At the r2SCAN+rVV10 with HSE06 band edges level, P-3m1 Mg3Sb2(10-11) on F-43m BAs(110) shows a valence band offset of Mg3Sb2 with respect to BAs of -0.00139 eV and a conduction band offset of Mg3Sb2 with respect to BAs of -1.24 eV. At the r2SCAN+rVV10 level, the (20-1) surface of InSb2S4F [C2/m] (ending in F over In and, on the other side, ending in 2 S over Sb) shows an avg. surface energy γs of 0.37 J m-2 and an isotropic part of the mean tensile surface stress of 0.5 N/m. According to r2SCAN+rVV10, Tl3AgU2S6 [C2/m] has a Vzz(Ag) of -2.88 ×10²¹ V/m² and an Ag quadrupolar asymmetry parameter ηQ of 0.81. At the PET-MAD-S 1.6 (machine-learned potential) level, CdLuAsS [R3m] (on the lattice of CdInAsS) shows a lowest Γ-point phonon frequency excluding acoustic modes (imaginary reported as negative) of 28.28 cm-1. At the r2SCAN+U level, ZnCoP2O7 [P-1] shows a B0 of 80 GPa. At the HSE level, K2PdSe10 [Pbam] shows an average volume per atom of 31.4 Å^3/atom. According to r²SCAN, Ti10Sb6P [P-31m] has an imaginary dielectric function ε2 (interband only) at 3 eV of 12 and an imaginary dielectric function ε2 (interband only) at 5 eV of 12. At the r2SCAN+rVV10 shifted to the HSE06 gap level, AgHgI2 [P-1] shows a n (λ = 589 nm, E at 49° to c) of 2.32, an index of refraction at 38° to the a-axis for a wavelength of 589 nm of 2.42 and a refractive index n at 31° from [010] (λ = 589 nm) of 3.14. According to r²SCAN, NbAl5 [P6_322] has an electrical resistivity at 300 K of 61.5 μΩ·cm. According to r2SCAN+rVV10 with HSE06 band edges, MoO2(001) [P4_2/mnm] on top of Lu2O3(100) [Ia-3] (remark: this method failed a lab check: a barrier's change between two metals on one substrate) has an n-type Schottky barrier of 2.38 eV and a p-type Schottky barrier of 3.34 eV. At the r²SCAN level, CuSeO4 (copper(II) selenate) [C2/c] shows an energy above the ground-state hull of 7 meV/atom, an atomisation energy per atom of 3.65 eV/atom and a mass density of 4.00 g cm⁻³. According to r²SCAN, SmCoSb2 [P4/nmm] has a Sm 5d partial density of states at the Fermi level per eV per Sm atom of 0.32, a Co 3d partial density of states at the Fermi level per eV per Co atom of 0.57, a Sb 5s partial density of states at the Fermi level per eV per Sb atom of 0.030 and a Sb 5p partial density of states at the Fermi level per eV per Sb atom of 0.25. According to r²SCAN, ZnHfN2 [P3m1] (temperature: 600, carriers: electrons, doping: 19) has an AMSET input longitudinal modulus of 325 GPa. According to r²SCAN, AuAsTe4 [C2/m] (+1.5% uniaxial strain along [100]) has a lowest Γ-point phonon frequency excluding acoustic modes (imaginary reported as negative) of 14.18 cm-1. At the r²SCAN level, TiSe2 [Pbcn] (-0.8% biaxial strain in the (001) plane) shows a lowest Γ-point phonon frequency excluding acoustic modes (imaginary reported as negative) of 68.88 cm-1. At the r²SCAN level, Sc2O2Se [P63/mmc] shows a mass density of 4.66 g cm⁻³, a formation energy with respect to competing phases of 0 meV/atom and an atomisation energy per atom of 6.48 eV/atom. At the DFT-LDA level, Te4O4Se3S [Cm] shows a hole conductivity effective mass (directional harmonic mean) of 0.698 m_e. According to r²SCAN, IrZn6 [Cmmm] has a ⟨ε2^inter⟩ (800–2500 nm) of 29. According to r²SCAN, Y2TiGaN [P4/mmm] has a mean Bader effective charge QB of Y of 1.56 e, a mean Bader effective charge QB of Ti of 0.89 e, a mean Bader effective charge QB of Ga of -1.97 e and a mean Bader effective charge QB of N of -2.04 e. According to r2SCAN+D3(BJ), ZrNbTe4 [C2/m] has a density of electronic states g(E) within roughly 0.2 eV on either side of the Fermi level of 0.528 states/eV per atom. According to MACE-MPA-0 (machine-learned potential), Zr2Ni4GaSb [P-3m1] (remark: without LO-TO splitting) has a maximum zone-center phonon frequency (no LO-TO splitting) of 228 cm-1. At the r2SCAN+rVV10 with HSE06 band edges level, a Sb antisite on the As site in SbAsTeSe2 [R3m] (in the growth that favours it most) shows a charge-state 0 formation energy (EF at the VB maximum) of 0.10 eV. According to HSE, a neutral F interstitial in Cd4Hg2S5Te [C222] (24-atom cell, from the pure elements) (remark: doubtful: it includes the strain energy of another functional's geometry) has an E_f of -1.08 eV. At the r²SCAN level, BaCaSn [P4/nmm] shows a bulk modulus divided by modulus of rigidity of 1.66, a compressional wave velocity of 3.50 km s⁻¹, a vt of 2.02 km s⁻¹, a Debye velocity of 2.24 km s⁻¹, a Debye temp. of 197 K and a κ_min of 0.36 W/m·K.